When Be₂CaPd₂ (I4/mmm, No. 139) is calculated with r2SCAN, the magnetic moment is 0.00 μB per formula unit.
We ran r2SCAN on Mo₃O₈Zn₂ (R3̄m, No. 166) and found that its magnetic moment is 0.00 μB per formula unit.
We ran r2SCAN on BiEu₂KO (P4/mmm, No. 123) and found that its magnetic moment is 14.0 μB per formula unit.
We ran r2SCANh on sinoite (disilicon dinitride oxide) and found that its magnetic moment is 0.00 μB per formula unit.
When O₂PdSc (P6₃/mmc, No. 194) is calculated with r2SCAN, the magnetic moment is 0.00 μB per formula unit.
When Cu₄MnPd₄ (I4/mmm, No. 139) is calculated with OFR2, the magnetic moment is 4.39 μB per formula unit.
We ran r2SCAN+rVV10 on CsCl-type thallium bromide (Pm3̄m, No. 221) and found that its magnetic moment is 0.00 μB per formula unit.
We ran r2SCAN on AuLa₂LiO₆ (P2₁/c, No. 14) and found that its magnetic moment is 0.00 μB per formula unit.